First-principles data

Ag₃AsO₄ in P-43n | r²SCAN | magnetic moment per formula unit: 0.00 μB
Hf₄Cr₂IrRh in P4/mmm | LDA | total spin moment: 0.00 μB per formula unit